Simulation summary

r2SCAN run on La2Au3Sn6 [I4mm] finished: conventional cell volume (Z = 2) = 571.2 Å³
PBEsol run on La2ScAlO6 [I4/m, #87] finished: unit-cell volume = 237.1 Å³, number of atoms in the cell = 20, volume per atom = 11.86 Å³
r2SCAN+rVV10 run on NaSc(SO4)2 [R3] finished: cell volume (hexagonal axes, 36 atoms) = 547.9 Å³
r2SCAN run on W3Mo3Al2 [P-4m2, #115] finished: volume of the conventional unit cell = 123.3 Å³, number of formula units Z = 1
r2SCAN run on Ta4CN3 [Pm-3m, #221] finished: volume of the unit cell = 85.92 Å³, number of atoms in the cell = 8
PBE+D3(BJ) run on epsilon-Bi2O3 (remark: doubtful) finished: cell volume (20 atoms) = 348.9 Å³
Stillinger-Weber (force field) run on ZnCd5S2Se4 [R3, #146] finished: unit-cell volume (hexagonal axes) = 929.7 Å³, number of atoms in the cell = 36
r2SCAN run on SrNb2O6 [Pmm2, #25] finished: unit cell volume = 125.5 Å³, number of atoms in the cell = 9
PBE run on LiCuO [I4/mmm, #139] finished: volume of the unit cell = 280.0 Å³, number of formula units Z = 8, volume per atom = 11.67 Å³
r2SCAN+D3 run on Pd2ZrIn [Fm-3m] finished: volume of the conventional unit cell (16 atoms) = 280.3 Å³
r2SCAN run on Rb2SrCdP2 [P-4m2, #115] finished: volume of the conventional unit cell (Z = 1) = 189.8 Å³
r2SCAN run on Ni4Zn [I4/m, #87] finished: volume of the unit cell (Z = 2) = 109.1 Å³, volume per atom = 10.91 Å³
r2SCAN+rVV10 run on Ta4PTe4 [Pbam, #55] finished: unit cell volume = 934.9 Å³, number of formula units Z = 4
MACE-MPA-0 (machine-learned potential) run on Nb2Cd3Bi4 [P-43m, #215] finished: conventional cell volume = 286.0 Å³, number of atoms in the cell = 9
r2SCAN run on VZnHgGa [Pmmm, #47] finished: volume of the unit cell (Z = 1) = 62.54 Å³, volume per atom = 15.63 Å³
r2SCAN+D3(BJ)-ATM run on Zr2I5Br [Amm2] finished: volume of the conventional unit cell = 609.9 Å³, number of formula units Z = 2